Computed values

AgIn₅ [I4/mcm, #140], point defect Cd_In (9-fold site), 1 of 20 replaced by SevenNet-l3i5 (machine-learned potential) => ΔE_sub -0.01 eV
Y2IrGe2 [C2/m] by DFT-r2SCAN => ρ 8.26 g/cm^3, energy relative to competing phases -9 meV/atom, cohesive energy (E_coh) 5.64 eV per atom, density of states at the Fermi level 0.39 per eV per atom
Zr3GeO8 [I-42m], holes by r2SCAN with spin–orbit coupling => absolute Seebeck coefficient S(T = 600 K) at doping level N = 1e+18 cm⁻³ 815 μV K⁻¹, absolute Seebeck coefficient S(T = 600 K) at doping level N = 1e+19 cm⁻³ 616 μV K⁻¹, absolute Seebeck coefficient S(T = 600 K) at doping level N = 1e+20 cm⁻³ 419 μV K⁻¹, absolute Seebeck coefficient S(T = 600 K) at doping level N = 1e+21 cm⁻³ 230 μV K⁻¹
TbCrO4 [I4122] by r2SCAN+U and HSE06 (remark: signs depend on the cell's orientation) => piezoelectric coefficient d14 -2.8 pC/N
half-Heusler NiZnSb by PBEsol with spin–orbit coupling => ħΩ_p 6.6 eV, root-mean-square Fermi velocity 0.86 ×10⁶ m/s, ħω_ln 14 meV, Allen–Dynes root-mean-square phonon frequency ω_2 17 meV, product λ⟨ω²⟩ of electron-phonon coupling strength and mean-square phonon energy 89 meV², energy below which phonons contribute 50% of the EPC constant λ 16 meV
MgTi₂O₄ [P1, #1] by r2SCAN+U => effective density of states for holes at T = 300 K 3.4e+20 cm⁻³, energy separation to the next valence band of the same spin 0.02 eV
IrAu₂Zn₆ [C2/m, #12] by DFT-r2SCAN => bulk elastic modulus 144 GPa
amorphous 65.8HfO₂·24.2Al₂O₃·9.9TiO₂ by r2SCAN+rVV10 (remark: a learned potential made the glass) => specific heat capacity in the harmonic approximation at 100 K 0.134 J/g·K, specific heat capacity in the harmonic approximation at 150 K 0.210 J/g·K, specific heat capacity in the harmonic approximation at 200 K 0.275 J/g·K, specific heat capacity in the harmonic approximation at 250 K 0.325 J/g·K, specific heat capacity in the harmonic approximation at 300 K 0.363 J/g·K, specific heat capacity in the harmonic approximation at 400 K 0.413 J/g·K